1. metacinnabar (mercury(II) sulfide): DFT-PBEsol unit-cell volume 204.3 Å³, number of formula units Z 4
2. HfZr2TiS8 in P-4m2: DFT-PBE unit cell volume 241.5 Å³, number of formula units Z 1
3. SiSn in R-3m: SevenNet-l3i5 (machine-learned potential) cell volume (hexagonal axes) 660.1 Å³, number of atoms in the cell 24
4. BiAsS3 in Pnma: hybrid DFT (HSE06) volume of the conventional unit cell 509.2 Å³, number of atoms in the cell 20
5. MgAl2SeS3 in Cm: TM unit cell volume (14 atoms) 309.4 Å³
6. TaAl2 in Pnma: DFT (r2SCAN) unit cell volume 192.0 Å³, number of atoms in the cell 12, volume per atom 16.00 Å³
7. FeMnPtNi in P2/m: SevenNet-0 (machine-learned potential) (remark: not the ground state) unit cell volume (Z = 1) 48.37 Å³
8. Li4Be4AsP3 in Imm2: hybrid DFT (HSE06) volume of the conventional unit cell 342.8 Å³, number of formula units Z 2
9. BaMgO2 in Pnma: rigid-ion Morse (force field) unit cell volume 252.4 Å³, number of atoms in the cell 16, volume per atom 15.77 Å³
10. Ta3Si in P42/n: DFT (r2SCAN) volume of the unit cell 537.0 Å³, number of atoms in the cell 32, volume per atom 16.78 Å³
11. MnCo2TiO6 in R3: DFT-PBEsol unit cell volume (hexagonal axes, 30 atoms) 284.5 Å³
12. Y5I8 in C2/m: r²SCAN+rVV10 cell volume V (26 atoms) 961.7 Å³
13. MnPdGe2 in P21: DFT (r2SCAN) unit cell volume (Z = 2) 120.8 Å³
14. Pd4In3Sn3 in P2/m: DFT (r2SCAN) unit cell volume 205.3 Å³, number of atoms in the cell 10
15. K3Sb2Cl9 in P321: MACE-MPA-0 (machine-learned potential) cell volume (14 atoms) 481.5 Å³
16. TaW5Mo4 in P4/mmm: DFT (r2SCAN) unit cell volume (10 atoms) 159.7 Å³
17. MgInAlO4 in R3m: SevenNet-0 (machine-learned potential) cell volume (hexagonal axes) 242.5 Å³, number of formula units Z 3
18. Au3InSn in Pmmn: DFT (r2SCAN) conventional cell volume (Z = 2) 212.6 Å³, volume per atom 21.26 Å³
19. InGaNAs in Pmm2: DFT-PBE cell volume V (4 atoms) 77.73 Å³
20. tetragonal sodium metaniobate in P4/mbm: DFT-PBE cell volume 122.4 Å³, number of atoms in the cell 10
21. W6Se3S in Amm2: r²SCAN+rVV10 volume of the conventional unit cell 351.3 Å³, number of formula units Z 2, volume per atom 17.57 Å³
22. Ca2Au3Si in Pmm2: hybrid DFT (HSE06) cell volume (Z = 1) 132.1 Å³
23. Mg6Te5Se in C2/m: PET-OMat-S (machine-learned potential) unit cell volume (Z = 2) 617.0 Å³, volume per atom 25.71 Å³
24. YFe2GeSi in I4mm: hybrid DFT (HSE06) (remark: doubtful) cell volume (10 atoms) 156.8 Å³